Calculated properties

* Cu2AlBSe4 [I-4], holes: HSE06 + SOC 600 K Seebeck coefficient when doped to 1e+18 carriers per cubic centimeter 623 μV K⁻¹, 600 K Seebeck coefficient when doped to 1e+19 carriers per cubic centimeter 427 μV K⁻¹, 600 K Seebeck coefficient when doped to 1e+20 carriers per cubic centimeter 248 μV K⁻¹, 600 K Seebeck coefficient when doped to 1e+21 carriers per cubic centimeter 119 μV K⁻¹
* barium gold germanide (BaAuGe) [P2_13, No. 198]: DFT-r2SCAN EFG tensor eigenvalue Vzz for Ba -1.44 ×10²¹ V/m², barium electric field gradient (EFG) asymmetry parameter 0.00, abs(CQ) for Ba 8.20 MHz, Ba NQR frequency ν_NQR (highest line) 4.10 MHz, germanium electric field gradient (EFG) asymmetry parameter 0.00
* Ba2TbSbO6 [Fm-3m, No. 225]: DFT-r2SCAN C11 289 GPa, C12 73.5 GPa, C44 73.5 GPa
* Th2N2Se [P-3m1, No. 164], at 300 K: DFT-r2SCAN grain-interior phonon thermal conductivity parallel to a at 100 nm grain size 11 W m-1 K-1, b-axis κph within one 100 nm crystallite 11 W m-1 K-1, grain-interior phonon thermal conductivity parallel to c at 100 nm grain size 4.2 W m-1 K-1